FeCo2(001) surface (space group C2/m), 4.0 Å thick; WC; magnetic moment per atom 2.16 μ_B/atom
YAG (Y3Al5O12) (space group Ia-3d), Ru on Y's site; r²SCAN with HSE06 band edges; (0/-) CTL above the VBM 3.95 eV; (0/-) CTL below the CBM 2.31 eV; (-/2-) CTL above the VBM 5.26 eV; (-/2-) CTL below the CBM 1.00 eV; (2-/3-) CTL above the VBM 6.04 eV; (2-/3-) CTL below the CBM 0.22 eV
monolayer Sb2Te3 on Mg(0001); r²SCAN+rVV10; work per unit area to rigidly separate the interface 0.767 J/m^2; out-of-plane spacing between the 2D layer and the electrode 2.53 Å; WF of the contact 3.83 eV; vacuum level change (sheet-covered minus bare surface) 0.359 eV
MgCrRu2 (space group Fm-3m); r2SCAN meta-GGA; calculated density 8.66 g/cc; signed distance to the hull of all other phases (positive above) 182 meV atom⁻¹; atomisation energy per atom 4.32 eV/atom; DOS(EF) 0.35 per eV per atom
V4Ga5Al (space group P4/m); r2SCAN meta-GGA; product of resistivity and electron mean free path along the least favourable axis 25.5 ×10⁻¹⁶ Ω m²
Sc4PNS2 (space group P2/m); r2SCAN meta-GGA; nearest-neighbour Sc–N distance 2.31 Å; nearest-neighbour Sc–P distance 2.52 Å; nearest-neighbour Sc–S distance 2.58 Å
La3Pt4 (space group R-3), Ca substituting for La, 1 in 12; r2SCAN meta-GGA; substitution energy E_sub 0.64 eV
NbIr3 (space group Pm-3m); r2SCAN meta-GGA (remark: without LO-TO splitting); top zone-centre optical mode 169 1/cm
MoFeNi14 (space group P4/mmm), neutral vacant Ni site (site 1 of 5), 32 atoms per supercell; r2SCAN meta-GGA; N(E) within ~0.4 eV of EF 0.928 states/eV per atom; spin polarisation of the electronic states near the Fermi level -57.12 %; net spin magnetization integrated over the cell 21.36 μB; largest on-site spin moment 3.332 μB
LiC2O2 (space group C2/m), interstitial H; r²SCAN with HSE06 band edges; luminescence band width at 300 K for capture of an electron by the defect with charge 0 0.81 eV
Na2O2·8H2O (space group C2/c); r²SCAN+rVV10 shifted to the HSE06 gap; long-wavelength limit of the optical refractive index n∞ 1.47; optical dielectric constant 2.15; real refractive index (589 nm) 1.48; double refraction at long wavelengths 0.016; Δn(589 nm) 0.016; V-number 75
LiBeAs (space group P4/nmm); r2SCAN meta-GGA; αe 0.626; electron-polaron binding energy Eb 29 meV; conduction-band polaron mass 0.37 mₑ; Fröhlich coupling constant α for holes 0.679; polaronic binding energy of a hole 32 meV; polaron-renormalized hole effective mass 0.38 mₑ